Calculated properties

crystal & space group & functional & hole Fermi surface complexity factor (HSE06) & smallest eigenvalue of the HSE06 hole effective mass tensor [m₀] & HSE06-calculated hole mass m$_h$ along the highest-mass direction [m₀] & HSE06 minimum direct VB1–VB2 splitting near the VBM [eV] & assured p-type complexity factor at the HSE06 level & assured valence-band density of states effective mass at the HSE06 level [m₀] \\
\hline
InAlO2 & Fd-3m & HSE06 hybrid DFT & 0.9 & 0.27 & 0.27 & 0.47 & 0.9 & 0.25 \\